Cl2 F5 K3 Mn2 (I4/mmm, no. 139) | r²SCAN+U | average electron effective mass 0.51 mₑ